Calculated properties

* half-Heusler MnPtSn (space group F-43m): MACE-MPA-0 (a learned potential that was trained on PBE), at its own relaxed structure and not DFT's cell volume (12 atoms) 245.6 Å³
* trigonal BiSiTe<sub>3</sub> (space group P-31m): r2SCAN+rVV10 cell volume V (Z = 2) 338.3 Å³, volume per atom 33.83 Å³
* monoclinic NbZrC (space group P2/m): LDA conventional cell volume (Z = 2) 89.79 Å³
* tetragonal AlHfC<sub>2</sub> (space group P4/mmm): r2SCAN+SOC volume of the unit cell 45.56 Å³, number of formula units Z 1
* layered LiCoO2 (space group R-3m): PET-MAD-S 1.6+D3(BJ) (machine-learned potential) volume of the conventional unit cell (hexagonal axes, 12 atoms) 94.49 Å³
* tetragonal ZnSiP<sub>2</sub> (zinc silicon phosphide) (space group P-4m2): GGA-PBEsol conventional cell volume (Z = 1) 74.69 Å³, volume per atom 18.67 Å³
* NiAg (space group R-3m): GGA-PBEsol unit cell volume (hexagonal axes, 6 atoms) 81.40 Å³
* orthorhombic Pd<sub>8</sub>V<sub>2</sub>Si (space group Immm): r²SCAN volume of the unit cell 325.6 Å³, number of formula units Z 2
* rhombohedral Cr<sub>2</sub>(SO<sub>4</sub>)<sub>3</sub> (chromium(III) sulfate) (space group R-3): HSEsol cell volume (hexagonal axes, 102 atoms) 1247 Å³
* trigonal Zn<sub>3</sub>Cd<sub>3</sub>SSe<sub>5</sub> (space group P3m1): PET-OMAD-S (machine-learned potential) conventional cell volume 295.6 Å³, number of formula units Z 1, volume per atom 24.63 Å³
* triclinic HgCu<sub>2</sub>SiSeTe<sub>3</sub> (space group P1): r²SCAN conventional cell volume (8 atoms) 213.6 Å³
* orthorhombic Al<sub>2</sub>BAs<sub>3</sub> (space group Imm2): r²SCAN unit cell volume (12 atoms) 235.3 Å³, volume per atom 19.61 Å³
* CaAu2Br8 (space group I422): r2SCAN+rVV10 unit-cell volume 651.2 Å³, number of formula units Z 2, volume per atom 29.60 Å³
* orthorhombic Co<sub>4</sub>La<sub>2</sub>SiGe<sub>3</sub> (space group Amm2): GGA-PBEsol (remark: doubtful: it relaxed to a cell whose proportions differ from the given one's by over 8%) unit cell volume 326.1 Å³, number of formula units Z 2
* InAl5P6 (space group C222): PET-OMAD-S (machine-learned potential) cell volume (Z = 2) 508.5 Å³
* orthorhombic Zn<sub>2</sub>HgS<sub>2</sub>Se (space group Imm2): HSE unit-cell volume 273.2 Å³, number of atoms in the cell 12
* BeSiP2 (space group Pna21): r2SCAN+rVV10 conventional cell volume 265.8 Å³, number of atoms in the cell 16
* orthorhombic CuNi<sub>3</sub> (space group Cmmm): r²SCAN conventional cell volume 86.48 Å³, number of atoms in the cell 8
* MoNb2W5 (space group Cmcm): PET-OMat-S (machine-learned potential) volume of the unit cell 530.3 Å³, number of formula units Z 4
* orthorhombic Bi<sub>2</sub>ZnO<sub>6</sub> (space group Pmn2<sub>1</sub>): MACE-MPA-0 (machine-learned potential) volume of the conventional unit cell (18 atoms) 254.2 Å³, volume per atom 14.12 Å³
* orthorhombic Cu<sub>3</sub>NiCo<sub>3</sub> (space group Fmm2): r²SCAN unit cell volume (28 atoms) 310.2 Å³
* RbAgPdF5 (space group Imma): r²SCAN conventional cell volume 544.0 Å³, number of formula units Z 4
* kotulskite (palladium monotelluride) (space group P6<sub>3</sub>/mmc): r²SCAN unit cell volume 86.92 Å³, number of atoms in the cell 4
* orthorhombic V<sub>2</sub>TiSi<sub>6</sub> (space group C222): PET-OMAD-S (machine-learned potential) unit cell volume (18 atoms) 231.9 Å³